Task: estimate the r2SCAN result for a CdNi$_{2}$Pr$_{2}$(2 0 1) slab (P4/mbm, no. 127) (Ni termination above Pr).
Answer: work function φ 3.06 eV

Task: estimate the HSE06 result for a Mo$_{3}$N$_{2}$(10-11) slab (R-3m, no. 166) (t$_{film}$ = 9.8 Å).
Answer: work function φ 4.43 eV